Ca2Rh3PdGe4 (space group P-4m2, tetragonal) was studied in DFT-r2SCAN, where its interband imaginary permittivity ε″ at 3 eV equals 6.9 and its interband imaginary permittivity ε″ at 5 eV equals 6.3.
Within DFT-r2SCAN, Cu5AuGa2 (space group I4/mmm) is found to have an interband imaginary permittivity ε″ at 3 eV of 7.1 and an interband imaginary permittivity ε″ at 5 eV of 6.5.
YRhBi (space group Pnma, orthorhombic) was studied in DFT-r2SCAN, where its interband imaginary permittivity ε″ at 0.5 eV equals 31, its interband imaginary permittivity ε″ at 0.75 eV equals 20, its interband imaginary permittivity ε″ at 1 eV equals 13, its interband imaginary permittivity ε″ at 1.25 eV equals 16, its interband imaginary permittivity ε″ at 1.5 eV equals 14 and its interband imaginary permittivity ε″ at 2 eV equals 12.
Within DFT-r2SCAN, ordered SrCu2Sb0.5As1.5 (space group P-4m2, tetragonal) is found to have an interband imaginary permittivity ε″ at 3 eV of 15 and an interband imaginary permittivity ε″ at 5 eV of 7.8.
TiNi4Zn (space group F-43m) was studied in DFT-r2SCAN, where its interband imaginary permittivity ε″ at 0.5 eV equals 168, its interband imaginary permittivity ε″ at 0.75 eV equals 65, its interband imaginary permittivity ε″ at 1 eV equals 44, its interband imaginary permittivity ε″ at 1.25 eV equals 54, its interband imaginary permittivity ε″ at 1.5 eV equals 38 and its interband imaginary permittivity ε″ at 2 eV equals 21.
Y6C2AsS3 (space group C2/m) was studied in DFT-r2SCAN, where its interband imaginary permittivity ε″ at 0.5 eV equals 3.8, its interband imaginary permittivity ε″ at 0.75 eV equals 0.62, its interband imaginary permittivity ε″ at 1 eV equals 0.34, its interband imaginary permittivity ε″ at 1.25 eV equals 0.41, its interband imaginary permittivity ε″ at 1.5 eV equals 1.5 and its interband imaginary permittivity ε″ at 2 eV equals 5.7.
Within DFT-r2SCAN, YAuIn5 (space group P4/mmm, tetragonal) is found to have an interband imaginary permittivity ε″ at 3 eV of 15 and an interband imaginary permittivity ε″ at 5 eV of 4.0.
Within r2SCAN+rVV10, Ba4AgZn (space group P4/mmm, tetragonal) is found to have an interband imaginary permittivity ε″ at 3 eV of 5.6 and an interband imaginary permittivity ε″ at 5 eV of 3.2.